Simulation summary

r2SCAN meta-GGA predicts that Th3N4 (space group R-3m, rhombohedral) has an average phonon frequency of the Th atoms of 118 cm^-1 and an average phonon frequency of the N atoms of 386 cm^-1. r²SCAN+U gives MgFeCrO4 (space group Imma) an average phonon frequency of the Mg atoms of 346 cm^-1, an average phonon frequency of the Fe atoms of 248 cm^-1, an average phonon frequency of the Cr atoms of 315 cm^-1 and an average phonon frequency of the O atoms of 463 cm^-1. r2SCAN meta-GGA predicts that LiEuP4O12 (space group C2/c, monoclinic) has an average phonon frequency of the Li atoms of 407 cm^-1, an average phonon frequency of the Eu atoms of 123 cm^-1, an average phonon frequency of the P atoms of 639 cm^-1 and an average phonon frequency of the O atoms of 528 cm^-1. r2SCAN meta-GGA gives KVP2S7 (space group C2, monoclinic) an average phonon frequency of the K atoms of 62 cm^-1, an average phonon frequency of the V atoms of 204 cm^-1, an average phonon frequency of the P atoms of 399 cm^-1 and an average phonon frequency of the S atoms of 242 cm^-1. r²SCAN+U gives BaCoP2O7 (space group P-1, triclinic) an average phonon frequency of the Ba atoms of 97 cm^-1, an average phonon frequency of the Co atoms of 199 cm^-1, an average phonon frequency of the P atoms of 638 cm^-1 and an average phonon frequency of the O atoms of 510 cm^-1. r2SCAN meta-GGA predicts that GaAlAsP (space group R3m, rhombohedral) has an average phonon frequency of the Ga atoms of 171 cm^-1, an average phonon frequency of the Al atoms of 318 cm^-1, an average phonon frequency of the As atoms of 185 cm^-1 and an average phonon frequency of the P atoms of 304 cm^-1. r2SCAN meta-GGA gives Pb4Zr3TiO12 (space group P1) an average phonon frequency of the Pb atoms of 69 cm^-1, an average phonon frequency of the Zr atoms of 224 cm^-1, an average phonon frequency of the Ti atoms of 303 cm^-1 and an average phonon frequency of the O atoms of 365 cm^-1. r²SCAN+rVV10 gives C6H6CuN2O4 (space group C2/c, monoclinic) an average phonon frequency of the Cu atoms of 197 cm^-1, an average phonon frequency of the C atoms of 872 cm^-1, an average phonon frequency of the O atoms of 463 cm^-1, an average phonon frequency of the N atoms of 746 cm^-1 and an average phonon frequency of the H atoms of 1662 cm^-1. r2SCAN meta-GGA gives BaSm2ZnO5 (space group Pnma) an average phonon frequency of the Ba atoms of 90 cm^-1, an average phonon frequency of the Sm atoms of 151 cm^-1, an average phonon frequency of the Zn atoms of 191 cm^-1 and an average phonon frequency of the O atoms of 361 cm^-1. r²SCAN+rVV10 gives In3GaSb4 (space group P-43m, cubic) an average phonon frequency of the In atoms of 116 cm^-1, an average phonon frequency of the Ga atoms of 152 cm^-1 and an average phonon frequency of the Sb atoms of 124 cm^-1. r²SCAN+U gives Cs2KCoF6 (space group Immm) an average phonon frequency of the Cs atoms of 62 cm^-1, an average phonon frequency of the K atoms of 157 cm^-1, an average phonon frequency of the Co atoms of 279 cm^-1 and an average phonon frequency of the F atoms of 236 cm^-1. r2SCAN meta-GGA predicts that Ba4CaCu3O9 (space group Pm-3n) has an average phonon frequency of the Ba atoms of 102 cm^-1, an average phonon frequency of the Ca atoms of 269 cm^-1, an average phonon frequency of the Cu atoms of 233 cm^-1 and an average phonon frequency of the O atoms of 327 cm^-1.